BaSrZnGe (R3m); PET-OMat-S (machine-learned potential); unit-cell volume (hexagonal axes, Z = 3): 429.2 Å³
InGaAl8As10 (Cm); PET-MAD-S 1.6 (machine-learned potential); unit-cell volume (40 atoms): 936.5 Å³
La₃YS₆ (P3m1); GGA-PBEsol; unit-cell volume: 247.7 Å³; number of atoms in the cell: 10
La₂Zr₃Si₄ (P2₁/c); r²SCAN; unit-cell volume: 391.7 Å³; number of atoms in the cell: 18